crystal, symmetry, theory, result
Ti4WAl3, P4/mmm, r2SCAN, site moments (Ti) 0.11 μB
Zr3Zn3O, Fd-3m, r2SCAN, site moments (Zr) 0.04 μB